According to DFT (r2SCAN), a crystalline HfZr/a-ZrO2 gate stack, interfacial oxygen 4.5 nm⁻² (remark: a learned potential made the glass; this method failed its lab check) has a Φ_m,eff of 3.521 eV.

According to DFT (r2SCAN), Ag3Zn on amorphous HfSiO4 (remark: a learned potential made the glass; this method failed a lab check: effective work function on HfO₂) has a Φ_m,eff of 4.098 eV.

According to DFT (r2SCAN), a crystalline Ru3Pb/a-Al2O3 gate stack, interfacial oxygen 2 nm⁻² (remark: a learned potential made the glass; this method failed its lab check) has a Φ_m,eff of 4.834 eV.

According to DFT (r2SCAN), a NbSn/a-ZrO2 gate stack (remark: a learned potential made the glass; this method failed a lab check: effective work function on HfO₂) has a Φ_m,eff of 4.26 eV.

According to DFT (r2SCAN), Pt3La on amorphous ZrO2 (remark: a learned potential made the glass; this method failed a lab check: effective work function on HfO₂) has a Φ_m,eff of 4.231 eV.

According to DFT (r2SCAN), a crystalline NbC/a-HfSiO4 gate stack, interfacial oxygen 4.5 nm⁻² (remark: a learned potential made the glass; this method failed its lab check) has a Φ_m,eff of 4.225 eV.

At the DFT (r2SCAN) level, crystalline TiAlC2 on amorphous ZrO2 (remark: a learned potential made the glass; this method failed its lab check) shows a Φ_m,eff of 3.788 eV.

At the DFT (r2SCAN) level, a Nb3Cu/a-SiO2 gate stack (remark: a learned potential made the glass) shows a Φ_m,eff of 4.052 eV and an electrode work function (WF) after interface cleavage of 3.967 eV.

According to DFT (r2SCAN), a crystalline Hf3MoN4/a-Al2O3 gate stack, interfacial oxygen 4.5 nm⁻² (remark: a learned potential made the glass; this method failed its lab check) has a Φ_m,eff of 4.567 eV.

At the DFT (r2SCAN) level, a crystalline AlTa/a-HfO2 gate stack, interfacial oxygen 7 nm⁻² (remark: a learned potential made the glass; this method failed its lab check) shows a Φ_m,eff of 3.763 eV.

According to DFT (r2SCAN), a largely disordered Tl3Hf/a-ZrO2 gate stack (remark: a learned potential made the glass; this method failed its lab check) has a Φ_m,eff of 3.778 eV.

According to DFT (r2SCAN), a Fe3Bi/a-Al2O3 gate stack (remark: a learned potential made the glass; this method failed a lab check: effective work function on HfO₂) has a Φ_m,eff of 4.418 eV.

At the DFT (r2SCAN) level, largely disordered AuBa on amorphous HfO2 (remark: a learned potential made the glass; this method failed its lab check) shows a Φ_m,eff of 3.245 eV.

At the DFT (r2SCAN) level, a crystalline Mo3Ti/a-Al2O3 gate stack, interfacial oxygen 2 nm⁻² (remark: a learned potential made the glass; this method failed its lab check) shows a Φ_m,eff of 4.263 eV.

At the DFT (r2SCAN) level, a crystalline HfYC2/a-Al2O3 gate stack (remark: a learned potential made the glass; this method failed its lab check) shows a Φ_m,eff of 3.644 eV.

At the DFT (r2SCAN) level, a crystalline Ta3TiN4/a-ZrO2 gate stack (remark: a learned potential made the glass; this method failed its lab check) shows a Φ_m,eff of 4.654 eV.

According to DFT (r2SCAN), crystalline HfC on amorphous Al2O3 with 7 O/nm² between them (remark: a learned potential made the glass; this method failed its lab check) has a Φ_m,eff of 4.092 eV.

According to DFT (r2SCAN), a crystalline HfTaN2/a-Al2O3 gate stack, interfacial oxygen 7 nm⁻² (remark: a learned potential made the glass; this method failed its lab check) has a Φ_m,eff of 4.873 eV.

At the DFT (r2SCAN) level, a largely disordered IrTi/a-HfO2 gate stack, interfacial oxygen 7 nm⁻² (remark: a learned potential made the glass; this method failed its lab check) shows a Φ_m,eff of 4.570 eV.

According to DFT (r2SCAN), a crystalline Ta3Mo/a-Al2O3 gate stack, interfacial oxygen 7 nm⁻² (remark: a learned potential made the glass; this method failed its lab check) has a Φ_m,eff of 4.279 eV.

According to DFT (r2SCAN), crystalline Ir3W on amorphous ZrO2 with 7 O/nm² between them (remark: a learned potential made the glass; this method failed its lab check) has a Φ_m,eff of 5.503 eV.

At the DFT (r2SCAN) level, a Mg3Bi/a-SiO2 gate stack (remark: a learned potential made the glass) shows a Φ_m,eff of 3.29 eV and an electrode work function (WF) after interface cleavage of 3.47 eV.

At the DFT (r2SCAN) level, a crystalline AlTa/a-ZrO2 gate stack, interfacial oxygen 7 nm⁻² (remark: a learned potential made the glass; this method failed its lab check) shows a Φ_m,eff of 3.702 eV.

At the DFT (r2SCAN) level, a crystalline Nb3YN4/a-ZrO2 gate stack, interfacial oxygen 4.5 nm⁻² (remark: a learned potential made the glass; this method failed its lab check) shows a Φ_m,eff of 4.307 eV.

At the DFT (r2SCAN) level, a crystalline W3VN4/a-Al2O3 gate stack, interfacial oxygen 7 nm⁻² (remark: a learned potential made the glass; this method failed its lab check) shows a Φ_m,eff of 5.699 eV.